According to r²SCAN+rVV10, Bi4Te3 in R-3m has a ΔHf of -0.19 eV per atom.
At the DFT-r2SCAN level, K₂BaHgF₆ in P2₁/c shows an average Bader charge of K of 0.89 e, an average Bader charge of Ba of 1.70 e, an average Bader charge of Hg of 1.31 e and an average Bader charge of F of -0.80 e.